First-principles data

formula  symmetry  method  result
Ga2V4O9  C2/c  r²SCAN+U  conventional cell volume 601.2 Å³; number of atoms in the cell 60; volume per atom 10.02 Å³
Sn3PbF8  Pm-3m  PET-MAD-S 1.6 (machine-learned potential)  unit-cell volume 199.1 Å³; number of formula units Z 1
Pd3Ag2CuSn2  Pmm2  DFT-PBEsol  volume of the conventional unit cell (Z = 1) 128.9 Å³
PbBi2Te4  R3m  DFT (LDA)  volume of the unit cell (hexagonal axes, Z = 3) 693.1 Å³
ordered Zr2.5Ti0.5N  Pmma  DFT (r2SCAN)  conventional cell volume 1394 Å³; number of atoms in the cell 80; volume per atom 17.42 Å³
Mg5ZnO6  C2/m  DFT-PBE  volume of the unit cell (Z = 2) 232.4 Å³
InHf4N3  P63/mmc  DFT (r2SCAN)  conventional cell volume 226.1 Å³; number of atoms in the cell 16
RaAcS2  I41/amd  DFT (r2SCAN)  unit cell volume (16 atoms) 507.2 Å³; volume per atom 31.70 Å³